Simulation summary

Crystal, Symmetry, experimental value, Method, Result
tetragonal Ag4 Ca1 Mg3, "P4/mmm, #123", -, r²SCAN, shear modulus 24.9 GPa; elastic modulus (E) 65.5 GPa; Poisson coefficient 0.31; density 5.68 g/cc; bulk modulus B 58.7 GPa; universal elastic anisotropy index 1.1
NaSnSbTe3, P3m1, -, r2SCAN+rVV10, shear modulus 21 GPa; elastic modulus (E) 52 GPa
hexagonal In1 O3 Y1, "P6₃/mmc, #194", -, r²SCAN, shear modulus 63.7 GPa; elastic modulus (E) 168 GPa; Poisson coefficient 0.32; density 5.91 g/cc; bulk modulus B 158 GPa; universal elastic anisotropy index 0.07
tetragonal Ba3 La4 O24 Sr1 V8, "P4/mmm, #123", -, r²SCAN, shear modulus 106 GPa; elastic modulus (E) 266 GPa
monoclinic Al3 C3 Cr4 Y2, "C2/c, #15", -, r²SCAN, shear modulus 104 GPa; elastic modulus (E) 244 GPa; Poisson coefficient 0.18; density 5.04 g/cc; bulk modulus B 126 GPa; universal elastic anisotropy index 0.05
tetragonal Rh4 Zn1, "I4/m, #87", -, r²SCAN, shear modulus 113 GPa; elastic modulus (E) 293 GPa; Poisson coefficient 0.30; density 11.6 g/cc; bulk modulus B 242 GPa; universal elastic anisotropy index 0.57
tetragonal Bi2 Ga2 Sn1, "I4/mmm, #139", -, r2SCAN+rVV10, shear modulus 12.3 GPa; elastic modulus (E) 34.4 GPa; Poisson coefficient 0.40; density 8.72 g/cc; bulk modulus B 54.8 GPa; universal elastic anisotropy index 0.68
hexagonal Al5 C3 N1, "P6₃/mmc, #194", "Al5 C3 N1 (P63mc): density = 3.039 g/cm³ (X-ray density, X-ray diffraction)", r²SCAN, shear modulus 124 GPa; elastic modulus (E) 303 GPa; Poisson coefficient 0.22; density 3.08 g/cc; bulk modulus B 180 GPa; universal elastic anisotropy index 0.06
MnRhSb, F-43m, -, r²SCAN, shear modulus 36.5 GPa; elastic modulus (E) 99.5 GPa; Poisson coefficient 0.36; density 8.18 g/cc; bulk modulus B 121 GPa; universal elastic anisotropy index 0.07
SrCaPt4, F-43m, -, r²SCAN, shear modulus 58.7 GPa; elastic modulus (E) 154 GPa; Poisson coefficient 0.31; density 13 g/cc; bulk modulus B 139 GPa; universal elastic anisotropy index 0.17
hexagonal Ga3 Ge2 Rh1 Sc3, "P-62m, #189", -, r²SCAN, shear modulus 72.5 GPa; elastic modulus (E) 179 GPa; Poisson coefficient 0.23; density 6.35 g/cc; bulk modulus B 111 GPa; universal elastic anisotropy index 0.17
cubic Bi1 Cu4 Sr1, "F-43m, #216", -, r²SCAN, shear modulus 20.0 GPa; elastic modulus (E) 55.3 GPa; Poisson coefficient 0.38; density 8.60 g/cc; bulk modulus B 79.4 GPa; universal elastic anisotropy index 0.24
BaFeP2O7, P21/c, -, r2SCAN+U, shear modulus 35.4 GPa; elastic modulus (E) 89.9 GPa; Poisson coefficient 0.27; density 4.03 g/cc; bulk modulus B 63.0 GPa; universal elastic anisotropy index 0.52
orthorhombic Ge1 Mn1 Rh1, "Pnma, #62", -, r²SCAN, shear modulus 55 GPa; elastic modulus (E) 146 GPa
monoclinic Ag2 F7 Si1, "C2/c, #15", -, r2SCAN+rVV10, shear modulus 20.3 GPa; elastic modulus (E) 54.5 GPa; Poisson coefficient 0.34; density 5.22 g/cc; bulk modulus B 55.7 GPa; universal elastic anisotropy index 2.8
Ba2RhN2, I4/mmm, -, r²SCAN, shear modulus 22.4 GPa; elastic modulus (E) 60.0 GPa; Poisson coefficient 0.34; density 6.01 g/cc; bulk modulus B 62.3 GPa; universal elastic anisotropy index 1.3
Ho2Sn2O7, Fd-3m, -, r²SCAN, shear modulus 105 GPa; elastic modulus (E) 267 GPa; Poisson coefficient 0.27; density 8.13 g/cc; bulk modulus B 191 GPa; universal elastic anisotropy index 0.03
monoclinic Ag2 Ba2 Te3, "C2/m, #12", -, r2SCAN+rVV10, shear modulus 17 GPa; elastic modulus (E) 45 GPa
monoclinic Rh1 Si1, "P2₁/c, #14", "Rh1 Si1 (cubic, P213): density = 8.513 g/cm³", r²SCAN, shear modulus 99.3 GPa; elastic modulus (E) 254 GPa; Poisson coefficient 0.28; density 8.25 g/cc; bulk modulus B 174 GPa; universal elastic anisotropy index 1.2
monoclinic Bi3 Sb2 Te1 Y6, "C2/m, #12", -, r2SCAN+rVV10, shear modulus 39.9 GPa; elastic modulus (E) 98.9 GPa; Poisson coefficient 0.24; density 7.00 g/cc; bulk modulus B 63.6 GPa; universal elastic anisotropy index 1.1
rhombohedral Cd4 Mg1 Te5, "R3m, #160", -, r2SCAN+rVV10, shear modulus 13.5 GPa; elastic modulus (E) 36.5 GPa; Poisson coefficient 0.35; density 5.37 g/cc; bulk modulus B 41.5 GPa; universal elastic anisotropy index 1.0
Ni2O3, R-3c, -, r2SCAN+U, shear modulus 82 GPa; elastic modulus (E) 216 GPa
YCoC, P42/mmc, -, r²SCAN, shear modulus 68 GPa; elastic modulus (E) 175 GPa
hexagonal Al3 Pd2 Sm1, "P6/mmm, #191", -, r²SCAN, shear modulus 68 GPa; elastic modulus (E) 172 GPa